Computed values

crystal	space group	case	functional	calculated E_g [eV]
Sr2CuZn2Sb3	P63/mmc	-	HSE06	0.13
SrBiFeSnO₆	R3	same cell size and shape as SrBiFeTiO₆	HSE06	3.16
Na₂AgAl₃(P₂S₆)₃	C2	-	HSE06	3.15
Ag2TeF6	P42/mnm	-	HSE06	4.03